## Ba7Bi2SbO2 in I4/mmm
r²SCAN+rVV10 results
N(EF): 0.38 per eV per atom

## SrScIn2 in Pmma
r2SCAN meta-GGA results
N(EF): 0.56 per eV per atom

## scandium gallium arsenide (Sc10Ga3As3) in P-62m
r2SCAN meta-GGA results
N(EF): 0.45 per eV per atom

## intermetallic Sc5Ni4Rh in P4/mmm
r2SCAN meta-GGA results
N(EF): 0.57 per eV per atom

## intermetallic Pd2In2Bi in P4/mbm
r2SCAN meta-GGA results
N(EF): 0.34 per eV per atom

## lutetium osmium boride (LuOsB4) in Pbam
r2SCAN meta-GGA results
N(EF): 0.14 per eV per atom

## calcium palladium silicide (CaPdSi2) in Cmcm
r2SCAN meta-GGA results
N(EF): 0.33 per eV per atom

## SrCu4Si in Cmmm
r2SCAN meta-GGA results
N(EF): 0.42 per eV per atom

## La2Fe2Al in P4/mbm
r2SCAN meta-GGA results
N(EF): 0.75 per eV per atom

## copper nickel rhodium oxide (CuNiRhO4) in Imma
r²SCAN+U results
N(EF): 0.31 per eV per atom

## intermetallic YZrBi in I4/mmm
r²SCAN+rVV10 results
N(EF): 0.80 per eV per atom

## yttrium bismuth arsenide (Y3Bi2As) in I4/mmm
r²SCAN+rVV10 results
N(EF): 0.12 per eV per atom

## zirconium cobalt silicide (Zr3CoSi3) in C2/m
r2SCAN meta-GGA results
N(EF): 0.37 per eV per atom

## strontium zinc phosphide (SrZnP) in Pnma
r2SCAN meta-GGA results
N(EF): 0.38 per eV per atom

## chromium manganese arsenide (CrMnAs) in F-43m
r2SCAN meta-GGA results
N(EF): 0.42 per eV per atom

## magnesium niobium sulfide (MgNb4S8) in P6_3/mmc
r2SCAN meta-GGA results
N(EF): 0.35 per eV per atom